Calculated properties

crystal	symmetry	case	method	remark	result
SrCe2Se2F4	I4/mmm	-	r2SCAN	-	energy above hull (E_hull) 12 meV atom⁻¹; energy of cohesion 5.60 eV per atom; mass density 5.92 g/cm³
orthorhombic SnZnEu	No. 62	-	r2SCAN	-	stiffness coefficient c11 71.4 GPa; stiffness coefficient c12 28.6 GPa; stiffness coefficient c13 31.0 GPa; stiffness coefficient c22 103 GPa; stiffness coefficient c23 39.2 GPa; stiffness coefficient c33 90.6 GPa
hexagonal Sn2NiZr6H10	No. 190	-	r2SCAN	-	volume-normalized absorption cross section of a small nanosphere in water (400–700 nm) 15 μm²/μm³; volume-normalized absorption cross section of a small nanosphere in water (700–1350 nm) 5.4 μm²/μm³
orthorhombic W3NbCN3	No. 38	-	PBEsol	-	atomic volume 10 A^3/atom
1L-PtSTe/1L-ZrSeS	-	-	r2SCAN+rVV10	unreliable, as it has next to no gap	interface binding energy 14.67 meV Å⁻²; interfacial distance 3.552 Å; dipole-induced potential step at the interface -0.263 eV
cubic Rh3V	No. 221	uniaxial strain ∥ [001]: +2.4%	HISS	-	lowest ω_opt(Γ) (< 0 if imaginary) 112.6 cm^-1
rhombohedral Pd6La2Ge	No. 166	-	r2SCAN	-	free-carrier plasma energy without interband screening 3.79 eV; minimum unscreened ħω_p over polarizations 3.22 eV; lowest plasmon energy 10.76 eV; absorptance averaged over the solar spectrum in the opaque limit 47 %; daylight transmission at 10 nm thickness 25 %; spectral extent of optical hyperbolicity 0.00 eV
AgGaCr4S8	F-43m	-	r2SCAN	-	G 37.5 GPa; Young's modulus 98.8 GPa; Poisson ratio 0.32; mass density 4.14 g/cm³; bulk modulus of elasticity 90.7 GPa; universal anisotropy index A^U 0.14
Be4Ge5Sb6Te	F-43m	-	r2SCAN	-	G 42 GPa; Young's modulus 102 GPa
orthorhombic NiScC2	No. 38	-	r2SCAN	metallic, and in good metals electrons carry most of the heat	ratio of bulk modulus to shear modulus 1.75; compressional wave velocity 8.01 km s⁻¹; shear wave velocity 4.56 km s⁻¹; vm 5.07 km s⁻¹; Debye temperature θD 688 K; minimal lattice thermal conductivity (k_min) 2.0 W m⁻¹ K⁻¹
orthorhombic ZnBaSi	No. 47	-	r2SCAN	-	interband imaginary permittivity ε″ at 0.5 eV 30; interband imaginary permittivity ε″ at 0.75 eV 24; interband imaginary permittivity ε″ at 1 eV 17; interband imaginary permittivity ε″ at 1.25 eV 15; interband imaginary permittivity ε″ at 1.5 eV 15; interband imaginary permittivity ε″ at 2 eV 8.9
hexagonal PbFe	No. 191	-	r2SCAN	-	lowest ω_opt(Γ) (< 0 if imaginary) 56.34 cm^-1